r²SCAN+rVV10 gives Ba8Pt3Bi3 (R3, rhombohedral) a total magnetic moment per atom of 0.00 Bohr magnetons per atom.
r²SCAN+rVV10 predicts that SrLaFeSnO6 (Pc, monoclinic) (remark: not the ground state) has a total magnetic moment per atom of 0.50 Bohr magnetons per atom.
TM gives Mn5Si (R32, rhombohedral) a total magnetic moment per atom of 0.52 Bohr magnetons per atom.
r²SCAN predicts that AgCrF7 (Pnma, orthorhombic) has a total magnetic moment per atom of 0.00 Bohr magnetons per atom.
r²SCAN+rVV10 predicts that scheelite-type silver pertechnetate has a total magnetic moment per atom of 0.00 Bohr magnetons per atom.
WC gives Sr2MnNbO6 (Fm-3m, cubic) a total magnetic moment per atom of 0.37 Bohr magnetons per atom.
r²SCAN gives MgWRh2 (I4/mmm, tetragonal) a total magnetic moment per atom of 0.00 Bohr magnetons per atom.
r²SCAN gives Mg14CrCu (Amm2, orthorhombic) a total magnetic moment per atom of 0.00 Bohr magnetons per atom.
r²SCAN predicts that Ba3Fe2O6 (I4/mmm, tetragonal) has a total magnetic moment per atom of 0.00 Bohr magnetons per atom.
HSE06+D3 gives Pt2P8IF23 (Cm, monoclinic) a total magnetic moment per atom of 0.00 Bohr magnetons per atom.
vdW-DF2 gives VSb3Se8 (R-3m) a total magnetic moment per atom of 0.09 Bohr magnetons per atom.
r²SCAN predicts that Cr3Ir5 (Cmmm, orthorhombic) has a total magnetic moment per atom of 0.08 Bohr magnetons per atom.
r²SCAN gives a (11-20) film of barium hexafluoronickelate(IV) (about 11 Å thick, with bromine in place of the outermost fluorine) a total magnetic moment per atom of 0.21 Bohr magnetons per atom.
r²SCAN+U gives La2MnTiO6 (P21/c) a total magnetic moment per atom of 0.00 Bohr magnetons per atom.
r²SCAN+U+rVV10 gives LiTl2TiCl6 (C2/m, monoclinic) a total magnetic moment per atom of 0.00 Bohr magnetons per atom.
BEEF-vdW gives Ti2TaMoCo12 (Fmm2) a total magnetic moment per atom of 0.50 Bohr magnetons per atom.